Simulation summary

LaNi2GaAs in P4/nmm
functional: r2SCAN meta-GGA
volume: 17.0 Å³ per atom

La2Ir4GePb3 in P-4m2, no. 115
functional: PET-MAD-S 1.6 (machine-learned potential)
volume: 22.2 Å³ per atom

Ni11O18 in C2/m, no. 12
functional: r²SCAN+U
volume: 10.2 Å³ per atom

Ti2Fe2CuSb2 in R3m, no. 160
functional: r2SCAN meta-GGA
volume: 15.8 Å³ per atom

Ta6FeGa2 in P-62m, no. 189
functional: r2SCAN meta-GGA
volume: 16.4 Å³ per atom

CaMg3Zn in P21/m
functional: PET-MAD-S 1.6 (machine-learned potential)
volume: 24.3 Å³ per atom

YInSi2O7 in C2
functional: PET-OMAD-S (machine-learned potential)
volume: 12.5 Å³ per atom

ordered Sn0.5Ge0.5As in I-42d, no. 122
functional: r2SCAN meta-GGA
remark: doubtful: it relaxed to a cell whose proportions differ from the given one's by over 8%
volume: 25.6 Å³ per atom